cubic SrF2 was studied in PBEsol (remark: without LO-TO splitting), where its ω_max(Γ) equals 284 1/cm. In experiments on it, the highest zone-centre phonon is 383 cm⁻¹ (fluorite, 300 K).
Within r2SCANh, CuSc3SiS7 (space group P63) is found to have a theoretical band gap Eg of 2.51 eV.
CaAl2S4 (space group I-4) was studied in PBEsol, where its static dielectric constant equals 10.0.
Within PBEsol, Mg2STe (space group P3m1) (-1% biaxial strain in the (0001) plane) is found to have a lowest optical phonon frequency at Γ (imaginary shown as negative) of 26.56 1/cm, a mean electronic dielectric constant ε∞ of 5.083 and a polarization-averaged long-wavelength refractive index of 2.255.